{"formula": "F6 Ti1", "sg": "C2/m, No. 12", "xc": "r²SCAN+rVV10", "unit cell volume (Z = 2) [Å³]": 173.3}
{"formula": "Al4 Ir3", "sg": "C2/m, No. 12", "xc": "PET-MAD-S 1.6 (machine-learned potential)", "unit cell volume [Å³]": 207.9, "number of formula units Z": 2}
{"formula": "S1 Se2 Sn5 Te2", "sg": "Imm2, No. 44", "xc": "PBEsol", "unit cell volume (20 atoms) [Å³]": 553.8}
{"formula": "InSnAsSe", "sg": "R3m", "xc": "HSE06+D3", "unit cell volume (hexagonal axes, 12 atoms) [Å³]": 351.6}
{"formula": "N1 Na1 O2", "sg": "Imm2, No. 44", "xc": "MACE-MPA-0 (machine-learned potential)", "unit cell volume (Z = 2) [Å³]": 112.3, "volume per atom [Å³]": 14.04}
{"formula": "Ge7 S8 Tl2", "sg": "P21/c, No. 14", "xc": "vdW-DF3-opt2", "unit cell volume (68 atoms) [Å³]": 1524}
{"formula": "GeSnO4", "sg": "Cmmm", "xc": "PBEsol", "unit cell volume [Å³]": 129.3, "number of atoms in the cell": 12}
{"formula": "YAsS", "sg": "P4/nmm", "xc": "r2SCAN", "unit cell volume (Z = 2) [Å³]": 124.0, "volume per atom [Å³]": 20.67}
{"formula": "ZnBe3Se4", "sg": "I-42m", "xc": "r2SCAN", "unit cell volume (16 atoms) [Å³]": 296.0, "volume per atom [Å³]": 18.50}
{"formula": "HBr phase III", "sg": "Cmc21", "xc": "r²SCAN+D3(BJ)", "remark": "doubtful", "unit cell volume [Å³]": 175.7, "number of formula units Z": 4}
{"formula": "Se12 Te17", "sg": "P1, No. 1", "xc": "r²SCAN+rVV10", "unit cell volume [Å³]": 1006, "number of atoms in the cell": 29}
{"formula": "BiTe", "sg": "P63/mmc", "xc": "MS1", "unit cell volume (Z = 2) [Å³]": 129.1, "volume per atom [Å³]": 32.27}
{"formula": "O1 Ti1", "sg": "P-6m2, No. 187", "xc": "LDA", "unit cell volume [Å³]": 18.31, "number of atoms in the cell": 2, "volume per atom [Å³]": 9.154}
{"formula": "Ba1 Bi1 Cu1 S2 Se1", "sg": "Cmcm, No. 63", "xc": "PET-OMat-S (machine-learned potential)", "unit cell volume (24 atoms) [Å³]": 624.2}
{"formula": "Ag1 Ge1 Te3", "sg": "R3m, No. 160", "xc": "r²SCAN+D4", "unit cell volume (hexagonal axes, 15 atoms) [Å³]": 390.3}
{"formula": "Gd3NbSb5", "sg": "P63/mcm", "xc": "PBE+U", "unit cell volume [Å³]": 468.4, "number of formula units Z": 2}
{"formula": "K1 Li2 O2 Rb1", "sg": "P4/nmm, No. 129", "xc": "r2SCAN", "unit cell volume [Å³]": 171.6, "number of formula units Z": 2, "volume per atom [Å³]": 14.30}
{"formula": "B2 C2 Mg1", "sg": "Pnnm, No. 58", "xc": "PBEsol", "unit cell volume (Z = 2) [Å³]": 91.60}
{"formula": "La3 Lu1 S3 Se3 Y2", "sg": "Cm, No. 8", "xc": "BEEF-vdW", "unit cell volume (24 atoms) [Å³]": 593.3}
{"formula": "Mg2 Se3 Sn1", "sg": "P-3m1, No. 164", "xc": "LDA", "unit cell volume [Å³]": 131.4, "number of formula units Z": 1}
{"formula": "Fe1 Zr2", "sg": "I4/mcm, No. 140", "xc": "r2SCAN", "unit cell volume [Å³]": 228.1, "number of atoms in the cell": 12}
{"formula": "Al1 Au1 Se2", "sg": "I-42d, No. 122", "xc": "SevenNet-l3i5 (machine-learned potential)", "unit cell volume (16 atoms) [Å³]": 405.3, "volume per atom [Å³]": 25.33}
{"formula": "Co2Ni2CuPd", "sg": "P3m1", "xc": "MACE-MPA-0 (machine-learned potential)", "unit cell volume [Å³]": 144.5, "number of formula units Z": 2, "volume per atom [Å³]": 12.04}
{"formula": "B2 Pb1 Sn1 Ti4", "sg": "P2/m, No. 10", "xc": "HSE06", "unit cell volume [Å³]": 129.3, "number of formula units Z": 1, "volume per atom [Å³]": 16.17}